DFT (PBEsol) gives AlIr6Li5 in Immm a lowest ω_opt(Γ) (< 0 if imaginary) of -46.95 cm^-1.

r2SCAN+rVV10 predicts that Bi2MgNa2Sr in Pmc2_1 has a shear elastic modulus of 14.8 GPa, a Young modulus of 38.0 GPa, a Poisson ratio (ν) of 0.28, a ρ_calc of 5.19 g/cm³, a bulk modulus B of 28.6 GPa and a universal anisotropy index A^U of 0.92.

DFT (r2SCAN) gives Ge2Rh2Sc in I4/mmm a 3d-projected electron count per Sc site in the occupied bands of 1.7, an occupied Sc 3d band center relative to the Fermi level of -2.09 eV, a 4d-projected electron count per Rh site in the occupied bands of 8.4, an occupied Rh 4d band center relative to the Fermi level of -3.17 eV, a 4s-projected electron count per Ge site in the occupied bands of 1.3 and an occupied Ge 4s band center relative to the Fermi level of -9.79 eV.

DFT (r2SCAN) predicts that PSnZr2 in R3m has a ρλ along the worst axis of 26.3 ×10⁻¹⁶ Ω m².

r2SCAN+rVV10 predicts that C13H12O2S2 in P21 has a VB1–VB2 splitting of 0.00 eV.

DFT (r2SCAN) predicts that CaPt4Si4Y in P4mm has a CIE 1976 lightness of 76, an a* coordinate in CIELAB color space of -2, a CIELAB b* of 16 and a CIELAB chroma C* of 16.

r2SCAN+U gives NiO24P6Sb2Ti3 in R3 a net magnetization of 0.1 Bohr magnetons per atom.

DFT (r2SCAN) gives a lithium interstitial defect (Li_i) in amorphous Ge33.33O66.67 (mean over sites) (remark: the same calculation in HSE06 failed its lab check; a learned potential made the glass) a charge-state transition level (+/0) referenced to the VBM of 3.91 eV.

DFT (PBEsol) predicts that CN4Ti8 in P-4m2 has a shear elastic modulus of 118 GPa and a Young modulus of 299 GPa.

DFT (r2SCAN) predicts that BaCaGe2Sn2 in P-3m1 has a shear elastic modulus of 26 GPa and a Young modulus of 66 GPa.

DFT (r2SCAN) gives GdZn2 in Imma a N(E_F) of 0.70 per eV per atom.

DFT (PBEsol) gives HfZn in Pm-3m a theoretical energy gap of 0.0 eV.